Calculated properties

Compound & Space group & Functional & E_hull [meV atom⁻¹] & Cohesive energy [eV atom⁻¹] & D(EF) [per eV per atom] & γ_band [mJ/(mol K²)] & Mass density [g/cm³] \\
\hline
Mg7Al & P-6m2 & r2SCAN & 21 & 1.93 & 0.37 & 7.04 & 1.90 \\